## cubic MnCu3 (space group Pm-3m, No. 221), Cu/Mn site exchange, charge: 0
r2SCAN results
energy required to interchange two atoms on nearby lattice sites: -0.20 eV